First-principles data

Formula; Symmetry; Method; Unit cell volume [Å³]; Number of atoms in the cell
HfZrGeSi3N8; #6; PET-MAD-S 1.6 (machine-learned potential); 173.9; 14